Calculated properties

crystal; symmetry; method; O vacancy migration barrier for 3D diffusion (HSE06) [eV]
cubic BaSnO3; Pm-3m; HSE06 (on a learned potential's structures, which DFT didn't relax again where its forces were small, with any size correction from that potential's own relaxations, and in HSE06's lattice); 0.83